At the r²SCAN+D4 level, AuTe2Br [Cmcm] shows a formation enthalpy of -0.2 eV atom⁻¹.